| crystal | symmetry | theory | result |
|---|---|---|---|
| rocksalt ScN | Fm-3m | r2SCAN meta-GGA | unit cell volume (Z = 4) 91.73 Å³ |
| BaCaNb2O6 | P4/mmm | r2SCAN meta-GGA | unit cell volume 132.6 Å³; number of atoms in the cell 10 |
| LiUFe4As4 | Cmmm | GGA-PBEsol | unit cell volume (20 atoms) 295.4 Å³ |
| CaAl2O4 | P21/m | HSE06 hybrid DFT | unit cell volume (Z = 2) 144.3 Å³ |